r²SCAN and r²SCAN+rVV10 gives LiAlTe2 (I-42d) a total (electronic + ionic) dielectric constant of 7.6. r²SCAN+D4 predicts that CdIn2O6Si (R3) has a total (electronic + ionic) dielectric constant of 13.4. r²SCAN gives C4MgO12Zn3 (R-3) a total (electronic + ionic) dielectric constant of 8.8. PBEsol gives InIrSrTi (F-43m) (remark: doubtful) a total (electronic + ionic) dielectric constant of 62.2.